DFT results

r²SCAN gives La<sub>4</sub>RhIn<sub>3</sub> (P4/mmm) a density of 7.26 g/cm³. r²SCAN gives TiWN<sub>2</sub> (P4/mmm) a density of 11.01 g/cm³, a cohesive energy of 6.45 eV/atom and a states at Fermi level of 0.50 per eV per atom. r²SCAN predicts that Pb<sub>2</sub>Al<sub>3</sub>O<sub>6</sub> (C2/c) has a density of 6.56 g/cm³, an energy above competing phases of 144 meV/atom, a cohesive energy of 5.49 eV/atom and a states at Fermi level of 0.13 per eV per atom. GGA-PBEsol predicts that CrNi3 (R-3m) has a density of 8.900 g/cm³, a mean distance to the nearest neighbour of 2.451 Å, a lattice constant a of 4.943 Å, a lattice constant c of 18.10 Å and a mean distance from the Cr site to its 12 nearest neighbours of 2.471 Å. r2SCAN+rVV10 gives glassy 33.3Ta<sub>2</sub>O<sub>5</sub>–66.7TiO<sub>2</sub> (mol%) (remark: a learned potential made the glass) a density of 6.184 g/cm³, a Young's modulus of 102.956 GPa, a mean coordination of the cations of 5.667, a mean bond length of 1.950 Å and a formation energy of -3.142 eV/atom. r2SCAN+rVV10 predicts that PdScAlTe<sub>5</sub> (P-1) has a density of 5.93 g/cm³, an energy above competing phases of 131 meV/atom, a cohesive energy of 3.73 eV/atom and a states at Fermi level of 0.26 per eV per atom. r²SCAN gives Cr<sub>4</sub>C<sub>3</sub>N (R3m) a density of 6.46 g/cm³, an energy above competing phases of 150 meV/atom, a cohesive energy of 5.27 eV/atom and a states at Fermi level of 0.31 per eV per atom. r2SCAN+rVV10 gives Y<sub>6</sub>TeO<sub>12</sub> (R-3) a density of 5.54 g/cm³, an energy above competing phases of -47 meV/atom and a cohesive energy of 6.77 eV/atom. r2SCAN+D3(BJ) gives W2VS5Te (Cm) a density of 6.755 g/cm³, a mean distance to the nearest neighbour of 2.413 Å, a lattice constant a of 15.67 Å, a lattice constant b of 3.232 Å, a lattice constant c of 7.470 Å and a β of the conventional cell of 113.4 °. r2SCAN+D3(BJ) predicts that H<sub>2</sub>Hg<sub>2</sub>O<sub>3</sub> (P-3m1) has a density of 9.084 g/cm³, a mean distance to the nearest neighbour of 1.574 Å, a lattice constant a of 3.548 Å, a lattice constant c of 7.565 Å and a mean distance from the Hg site to its 6 nearest neighbours of 2.399 Å. r²SCAN gives ZnVN2 (I-42d) a density of 5.25 g/cm³, an energy above competing phases of 99 meV/atom, a cohesive energy of 4.62 eV/atom and a states at Fermi level of 0.26 per eV per atom. r²SCAN predicts that LaPt2B (P6222) has a density of 12.63 g/cm³, an energy above competing phases of -15 meV/atom, a cohesive energy of 6.36 eV/atom and a states at Fermi level of 0.26 per eV per atom. r²SCAN predicts that Hg<sub>3</sub>Zn<sub>2</sub>Be<sub>5</sub>Te<sub>10</sub> (I-42d) has a density of 6.30 g/cm³, an energy above competing phases of 21 meV/atom and a cohesive energy of 2.69 eV/atom. r²SCAN predicts that Sc<sub>8</sub>FeRuCo<sub>2</sub> (P2<sub>1</sub>2<sub>1</sub>2) (2 + 2 superlattice) has a density of 4.667 g/cm³, a mean distance to the nearest neighbour of 2.697 Å, a lattice constant a of 5.731 Å, a lattice constant b of 6.279 Å, a lattice constant c of 12.54 Å and a mean distance from Ru to its 10 nearest neighbours of 2.762 Å. r²SCAN gives MoCrNi<sub>6</sub> (P4/mmm) a density of 9.20 g/cm³, an energy above competing phases of 19 meV/atom, a cohesive energy of 4.64 eV/atom and a states at Fermi level of 0.61 per eV per atom. r²SCAN gives amorphous Mn66Ta18Si16 (remark: a learned potential made the glass) a density of 8.565 g/cm³, a mean coordination of 12.37, a mean bond length of 2.725 Å and a formation energy of -0.031 eV/atom.